{"compound": "Fe2Pt4Pd3", "space_group": "C2/m", "method": "r2SCAN", "net magnetic moment [μB/formula unit]": 8.73}
{"compound": "GaFeF₆", "space_group": "R3̄", "method": "r2SCAN+U", "net moment [μB/formula unit]": 0.00}